Calculated properties

Crystal; Method; Unit cell volume (Z = 4) [Å³]
zinc blende InP; GFN1-xTB (tight binding); 213.3